Calculated properties

r2SCAN with HSE06 band edges predicts that a S(Ga) center in triclinic GaPSeS3 (space group P1, triclinic) (in the growth that favours it most) has an E<sub>form</sub> (E<sub>F</sub> at midgap) of 1.90 eV.
r2SCAN with HSE06 band edges predicts that a missing O atom in Ba<sub>2</sub>O<sub>5</sub>Y<sub>2</sub> (space group C2/m) (2a site at x = 0, y = 0, z = 0, growth conditions giving the lowest defect formation energy) (remark: further charges may be stable) has an E<sub>form</sub> (E<sub>F</sub> at midgap) of -1.24 eV.
r2SCAN with HSE06 band edges predicts that Sr on the Ag site in silver aluminium oxide (space group P6<sub>3</sub>/mmc) (assuming phase equilibrium with the bulk decomposition products) (remark: further charges may be stable) has an E<sub>form</sub> (E<sub>F</sub> at midgap) of 3.67 eV.
r2SCAN with HSE06 band edges gives antisite Hg on the Zn sublattice in HgS<sub>2</sub>Zn (space group P-4m2) (growth conditions most conducive to defect formation) an E<sub>form</sub> (E<sub>F</sub> at midgap) of 0.09 eV.
r2SCAN with HSE06 band edges gives Li on the Mg site in corundum-type Mg<sub>4</sub>Nb<sub>2</sub>O<sub>9</sub> (Wyckoff position 4d (1/3, 2/3, 0.02), most favorable growth conditions for the defect) (remark: further charges may be stable) an E<sub>form</sub> (E<sub>F</sub> at midgap) of 0.33 eV.
r2SCAN with HSE06 band edges gives the Si self-interstitial in Ba<sub>3</sub>CaSi<sub>2</sub> (space group Ibam) (growth conditions most conducive to defect formation) (remark: further charges may be stable) an E<sub>form</sub> (E<sub>F</sub> at midgap) of 1.28 eV.
r2SCAN with HSE06 band edges predicts that a missing Hg atom in HgMg<sub>2</sub>S<sub>3</sub> (space group Fdd2) (growth conditions most conducive to defect formation) (remark: further charges may be stable) has an E<sub>form</sub> (E<sub>F</sub> at midgap) of 2.12 eV.
r2SCAN+rVV10 with HSE06 band edges gives Al on the Mg site in CaAl2Si2-type As<sub>2</sub>BaMg<sub>2</sub> (growth conditions most conducive to defect formation) an E<sub>form</sub> (E<sub>F</sub> at midgap) of -0.14 eV.
r2SCAN with HSE06 band edges predicts that Mg on the Na site in cubic antiperovskite ClNa<sub>3</sub>O (growth conditions most conducive to defect formation) (remark: further charges may be stable) has an E<sub>form</sub> (E<sub>F</sub> at midgap) of 0.56 eV.
r2SCAN with HSE06 band edges gives O on P's site in CdGeAsP (space group I212121) (in the growth that favours it most) an E<sub>form</sub> (E<sub>F</sub> at midgap) of 1.90 eV.
r2SCAN with HSE06 band edges gives N on the S site in trigonal diyttrium dioxide sulfide (growth conditions most conducive to defect formation) an E<sub>form</sub> (E<sub>F</sub> at midgap) of 1.96 eV.
r2SCAN+rVV10 with HSE06 band edges predicts that a missing Cs atom in cubic caesium potassium antimonide (growth conditions most conducive to defect formation) (remark: further charges may be stable) has an E<sub>form</sub> (E<sub>F</sub> at midgap) of -0.39 eV.
r2SCAN with HSE06 band edges gives C on the O site in La<sub>2</sub>O<sub>4</sub> (space group C2/m) (4i, frac. coords. 0.43 0 0.57, atomic μ fixed by the host's decomposition phases) an E<sub>form</sub> (E<sub>F</sub> at midgap) of 8.63 eV.
r2SCAN+rVV10 with HSE06 band edges predicts that Cl vacancy in WO2Cl2 (space group Pmc21) (in equilibrium with the phases into which the crystal would decompose) (remark: further charges may be stable) has an E<sub>form</sub> (E<sub>F</sub> at midgap) of 0.25 eV.
r2SCAN with HSE06 band edges predicts that Mg on the Al site in Al<sub>2</sub>Cu<sub>2</sub>Se<sub>3</sub>Te (space group C2) (growth conditions most conducive to defect formation) has an E<sub>form</sub> (E<sub>F</sub> at midgap) of 0.36 eV.
r2SCAN with HSE06 band edges predicts that N on S's site in Cu2GeS3 (space group Imm2) (site 2b at 0 0.5 0.26, in the growth that favours it most) has an E<sub>form</sub> (E<sub>F</sub> at midgap) of 2.19 eV.